DFT results

Zr₃SiO₈ [I4̄2m, no. 121], O-site vacancy, 8i, frac. coords. 0.2 0.2 0.42, growth conditions minimizing the defect's E_form | r²SCAN with HSE06 band edges | formation energy with Fermi level in mid gap: -0.71 eV